DFT results

Calculations on SrCu4Zn2 in Pnma with r2SCAN yield a volume of the conventional unit cell (Z = 4) of 439.3 Å³.
With r2SCAN, we obtain for LaBeGe in No. 194 a cell volume of 125.9 Å³ and a number of atoms in the cell of 6.
With LDA, we obtain for Bi2O2Se in No. 139 a cell volume (10 atoms) of 177.5 Å³ and a volume per atom of 17.75 Å³.
Calculations on Ru4FeGa5 in P4/mmm with PBEsol yield a cell volume V (Z = 1) of 130.7 Å³ and a volume per atom of 13.07 Å³.
With GFN1-xTB (tight binding), we obtain for zinc-blende SnSi a cell volume of 219.5 Å³ and a number of formula units Z of 4.
With PBEsol, we obtain for Si3C in No. 44 a unit cell volume (16 atoms) of 235.0 Å³.
With MS-B86bl, we obtain for RhPb2 in No. 140 a cell volume (12 atoms) of 263.6 Å³.
With r2SCAN, we obtain for PbGe7SeTe7 in Cm a conventional cell volume of 916.6 Å³ and a number of formula units Z of 2.
Calculations on CuCdF5 in No. 2 with r2SCAN yield a unit-cell volume of 183.5 Å³ and a number of atoms in the cell of 14.
With r2SCAN+rVV10, we obtain for Bi2Ni2S5 in No. 2 a cell volume of 747.7 Å³ and a number of formula units Z of 4.
Calculations on Ba4IrO6 in R-3c with MACE-MPA-0 (machine-learned potential) yield a unit-cell volume (hexagonal axes, 66 atoms) of 1194 Å³.
Calculations on PtPdGe2 in No. 26 with PET-OMat-S (machine-learned potential) yield a unit-cell volume of 134.0 Å³ and a number of atoms in the cell of 8.
Calculations on AlIn3N4 in P-43m with PBEsol yield a unit-cell volume (8 atoms) of 112.3 Å³.
With r2SCAN, we obtain for Zn2Cd2S3Se in No. 25 a cell volume of 185.0 Å³ and a number of formula units Z of 1.
Calculations on Li6BaAl2 in No. 164 with r2SCAN yield a unit-cell volume of 212.2 Å³, a number of formula units Z of 1 and a volume per atom of 23.58 Å³.
Calculations on Ba2LaTaO6 in No. 87 with PET-OMAD-S (machine-learned potential) yield a cell volume (Z = 2) of 322.7 Å³.